{"compound": "K2IrO4", "space_group": "C2/m", "method": "DFT-PBEsol", "cell volume V (14 atoms) [Å³]": 203.1}
{"compound": "CS2", "space_group": "P42/mnm", "method": "CHGNet 0.3.0+D3(BJ) (machine-learned potential)", "remark": "doubtful: it relaxed to a cell whose proportions differ from the given one's by over 8%", "cell volume V (6 atoms) [Å³]": 181.1}
{"compound": "Sc-Ir compound Sc2Ir", "space_group": "I4/mmm, No. 139", "method": "DFT-HSE06", "cell volume V [Å³]": 120.8, "number of formula units Z": 2}
{"compound": "Ag2HgSeI2", "space_group": "Cmc21", "method": "PET-OMat-S (machine-learned potential)", "cell volume V (Z = 4) [Å³]": 829.7}
{"compound": "Au2Bi", "space_group": "Fd-3m", "method": "DFT (LDA)", "cell volume V [Å³]": 494.3, "number of formula units Z": 8}
{"compound": "rhodium arsenide (Rh2As)", "space_group": "Fm-3m, No. 225", "method": "optB86b-vdW", "cell volume V [Å³]": 186.1, "number of atoms in the cell": 12}
{"compound": "MgErNi4", "space_group": "F-43m", "method": "mBEEF", "cell volume V (Z = 4) [Å³]": 328.6, "volume per atom [Å³]": 13.69}
{"compound": "Sc-Hf-Al compound Sc2HfAl", "space_group": "P4/mmm, No. 123", "method": "DFT-r2SCAN", "cell volume V [Å³]": 84.60, "number of formula units Z": 1}